First-principles data

Ca2CuF8 (C2/m) / r2SCAN / unit cell volume 284.1 Å³ / number of atoms in the cell 22